First-principles data

Ni8Pt2Cu (No. 12)
functional: r2SCAN
Pt magnetic moment: 0.32 Bohr magnetons

CuCrZrS4 (No. 10)
functional: r2SCAN
electron density-of-states effective mass: 1.3 m0
N_c at 300 K: 3.6e+19 cm^-3
gap to the next-higher conduction band in the same spin channel: 0.07 eV
hole effective mass m_p*: 0.56 m0
hole DOS effective mass: 0.79 m0
effective DOS N_v (T = 300 K): 1.8e+19 cm^-3

C2H6O2 (P212121)
functional: r2SCAN+rVV10
volume: 7 A^3/atom

YPSe2S2 (No. 2)
functional: r2SCAN+rVV10
remark: without LO-TO splitting
top zone-centre optical mode: 594 cm-1